{"compound": "Sc3MoN4", "space_group": "P2/c", "system": "interstitial B", "method": "r2SCAN meta-GGA", "remark": "may include the filling of a band", "binding energy of one added B atom [eV]": -3.43}